Computed values

Calculations on IrGa2Al6 intermetallic in P-62m, no. 189 with r2SCAN yield a volume of the unit cell (9 atoms) of 148.0 Å³ and a volume per atom of 16.44 Å³.
Calculations on Pt2NiAg intermetallic in P4/mmm, no. 123 with EAM (force field) yield a volume of the unit cell of 56.49 Å³ and a number of formula units Z of 1.
Calculations on SbRhF6 in R-3, no. 148 with SCAN+rVV10 yield a conventional cell volume (hexagonal axes) of 329.6 Å³ and a number of atoms in the cell of 24.
With PBEsol+D3, we obtain for 3C-SiC in F-43m a conventional cell volume (8 atoms) of 83.33 Å³ and a volume per atom of 10.42 Å³.
Calculations on Pt2S2SeTe in P3m1, no. 156 with rVV10 yield a cell volume of 261.8 Å³, a number of formula units Z of 2 and a volume per atom of 21.81 Å³.
Calculations on Ru2AgGe in P21 with r2SCAN yield a conventional cell volume (80 atoms) of 1196 Å³.
With r2SCAN, we obtain for Sc2Co3Ga in P-3m1 a cell volume V (6 atoms) of 84.00 Å³ and a volume per atom of 14.00 Å³.
With LAK, we obtain for inverse perovskite Ca3SnO a conventional cell volume of 114.8 Å³ and a number of atoms in the cell of 5.
With SCAN, we obtain for AgAuTe4 in P2/c a unit-cell volume of 340.6 Å³ and a number of formula units Z of 2.
With r2SCAN, we obtain for MgRh4CuGa2 in P4/mmm a unit cell volume of 107.7 Å³ and a number of atoms in the cell of 8.
With PBEsol, we obtain for TaMoCN in P3m1, no. 156 a unit-cell volume (Z = 1) of 41.94 Å³.
Calculations on scheelite-type KOsO4 with r2SCAN+rVV10 yield a unit cell volume (24 atoms) of 392.2 Å³.
With r2SCAN+rVV10, we obtain for AcPdBi intermetallic in F-43m, no. 216 a cell volume of 354.4 Å³ and a number of atoms in the cell of 12.
With PBEsol, we obtain for MnVAsSb in P3m1, no. 156 a unit cell volume (4 atoms) of 68.05 Å³.
With PET-OMAD-S (machine-learned potential), we obtain for Hf4S7Se in R3m, no. 160 a cell volume V (hexagonal axes) of 805.7 Å³, a number of atoms in the cell of 36 and a volume per atom of 22.38 Å³.
Calculations on GaAlSb2 (gallium aluminum antimonide) in P3m1, no. 156 with PBEsol yield a unit cell volume of 347.3 Å³ and a number of formula units Z of 3.
With TPSS, we obtain for HfGeO4 in Cmmm a unit cell volume of 134.5 Å³ and a number of formula units Z of 2.
With HSE12s, we obtain for W3Zn2CdAl6 intermetallic in Fmmm, no. 69 a cell volume V of 728.3 Å³ and a number of atoms in the cell of 48.
With MACE-MPA-0+D3(BJ) (machine-learned potential), we obtain for Ca2AlTaO6 in P4/mmm a unit cell volume (Z = 1) of 117.0 Å³.
Calculations on Ni3Pd intermetallic in Pmmn, no. 59 with PBE yield a volume of the unit cell (Z = 2) of 97.06 Å³ and a volume per atom of 12.13 Å³.
Calculations on BaFeTe3 (barium iron telluride) in P2_1/c, no. 14 with r2SCAN yield a conventional cell volume of 660.8 Å³ and a number of atoms in the cell of 20.
With r2SCAN, we obtain for HfPd5Ge (hafnium palladium germanide) in P4/mmm, no. 123 a unit-cell volume (7 atoms) of 112.1 Å³ and a volume per atom of 16.01 Å³.
With r2SCAN+D3(BJ), we obtain for zinc thiogallate in R3m, no. 160 a cell volume V (hexagonal axes, 21 atoms) of 414.7 Å³ and a volume per atom of 19.75 Å³.
Calculations on CoZnAl2 intermetallic in P4_2/mnm, no. 136 with PBE yield a unit cell volume (Z = 4) of 244.3 Å³.